* GdVO4(110) (I41/amd) on a BaCO3(100) (Pnma) substrate: r2SCAN+rVV10 W_sep 0.745 J/m2, closest atomic contact across the interface 2.32 Å, dipole-induced potential shift at the interface 1.42 eV
* SrCaSi(001) (Pnma) on a FeP2(010) (Pnnm) substrate: r2SCAN+rVV10 W_sep 1.64 J/m2, closest atomic contact across the interface 2.32 Å, dipole-induced potential shift at the interface -3.06 eV
* W(110) on V2C(110) (ζ-Fe2N structure): r2SCAN+rVV10 W_sep 4.76 J/m2, W_ad (capped at 2γ_metal) 4.76 J/m2, wetting angle θ 77.5 deg, interface distance d_int 1.88 Å
* YScO3(001) (Pnma) on an AlInAs2(100) (P-4m2) [zincblende (110)] substrate: r2SCAN+rVV10 W_sep 1.95 J/m2, closest atomic contact across the interface 1.79 Å, dipole-induced potential shift at the interface -2.14 eV
* GeSe(100) (Pnma) on a HfS2(0001) (P-3m1) substrate: r2SCAN+rVV10 W_sep 0.318 J/m2, closest atomic contact across the interface 3.25 Å, dipole-induced potential shift at the interface -0.555 eV
* BaO(100) (Fm-3m) on a Bi2TeO6(010) (Cmce) substrate: r2SCAN+rVV10 W_sep 1.43 J/m2, closest atomic contact across the interface 2.17 Å, dipole-induced potential shift at the interface -3.43 eV
* TaSb2(10-1) (C2/m) on a LaRh2(100) (Fd-3m) substrate, lattice match 2: r2SCAN+rVV10 W_sep 2.45 J/m2, closest atomic contact across the interface 2.51 Å, work function of TaSb2 minus that of LaRh2 0.966 eV
* InTe(111) (Fm-3m) on a MoO3(100) (Pnma) substrate: r2SCAN+rVV10 (remark: this method failed a lab check: work of separation) W_sep 0.71 J/m2
* AlO2H(100) (Pnma) on an InP(100) (F-43m) substrate, lattice match 2: r2SCAN+rVV10 W_sep 0.601 J/m2, closest atomic contact across the interface 2.29 Å, dipole-induced potential shift at the interface -0.989 eV
* Sr2Si(100) (Pnma) on an Al2O3(01-12) (R-3c) substrate: r2SCAN+rVV10 W_sep 0.990 J/m2, closest atomic contact across the interface 2.36 Å, dipole-induced potential shift at the interface -1.25 eV
* TiSi2(111) (Fddd) on a Ca4Bi2O(001) (I4/mmm) substrate: r2SCAN+rVV10 (remark: this method failed a lab check: work of separation) W_sep 0.964 J/m2
* Ia-3 Mg3P2(110) on Imma MgB7(010): r2SCAN+rVV10 W_sep 2.28 J/m2, closest atomic contact across the interface 2.05 Å, dipole-induced potential shift at the interface 0.0617 eV
* Sr2TiO4(001) (I4/mmm) on a MgO(100) (Fm-3m) substrate: r2SCAN+rVV10 W_sep 0.62 J/m2, closest atomic contact across the interface 2.27 Å, dipole-induced potential shift at the interface -1.00 eV
* Pnma NiGe(001) on I-42d AgInTe2(001): r2SCAN+rVV10 (remark: this method failed a lab check: work of separation) W_sep 1.32 J/m2
* YCu5(0001) (P6/mmm) on a Nb2GaC(0001) (P63/mmc) substrate: r2SCAN+rVV10 W_sep 4.08 J/m2, closest atomic contact across the interface 2.52 Å, work function of YCu5 minus that of Nb2GaC -0.0436 eV
* Pt(111) (Fm-3m) on a TbHg(100) (Pm-3m) substrate, lattice match 4: r2SCAN+rVV10 W_sep 4.99 J/m2, closest atomic contact across the interface 2.60 Å, work function of Pt minus that of TbHg 2.44 eV